## orthorhombic HfTi₂Mo (Immm)
DFT-r2SCAN results
DOS(EF) (with SOC): 1.00 per eV per atom

## ZnCN₂(110)/SrBi₂Ta₂O₉(110)
r2SCAN+rVV10 results
interface separation energy: 0.83 J/m^2
shortest nearest-neighbour distance across the interface: 2.00 angstrom
interface dipole potential step ΔV: 1.21 eV

## tetragonal TiNbCo₂ (P4/mmm)
r2SCAN+SOC results
MAE density: -0.050 MJ/m³
MAE: -0.0087 meV per magnetic atom
spin-only saturation magnetization μ₀M_s: 0.61 T

## trigonal NaCdCrCl₆ (P3̄1c)
r2SCAN+U+rVV10 results
E_hull: 12 meV atom⁻¹
density: 3.15 g/cc

## hexagonal CaPdSb (P6̄m2)
DFT-r2SCAN results
ε2^inter(3 eV): 10
ε2^inter(5 eV): 5.9

## monoclinic CrTeSe₄ (P2/m), temp. 600 K
r2SCAN+rVV10 results
remark: metallic, and in good metals electrons carry most of the heat; the lattice part leaves out scattering by electrons, so may be too high
lattice thermal conductivity: 4.0 W/m·K
lattice contribution to thermal conductivity in the isotopically pure limit: 4.0 W/m·K
lattice thermal conductivity at a grain size of 100 nm: 2.9 W/m·K
phonon thermal diffusivity: 2.3 mm²/s
heat capacity at constant volume (Cv): 1.71 MJ/(m³ K)
specific-heat-weighted anharmonic phonon linewidth in percent of frequency: 2.2

## monoclinic Lu₂In₂Se₅S (Cm)
rVV10 results
lowest ω_opt(Γ) (< 0 if imaginary): 27.40 cm⁻¹

## monoclinic HfNbCoSi₂ (C2/m)
DFT-HSE06 results
calculated band-gap energy: 0.00 eV